formula	symmetry	functional	atomic volume [Å³/atom]
HgIn4Ge4Si5As6	Pmn21	r2SCAN	25
Ba2AgGa	P4/mmm	r2SCAN	34